Q: What does PBEsol give for KAuC2 [P42/mmc]?
A: The enthalpy of formation is 0.29 eV atom⁻¹.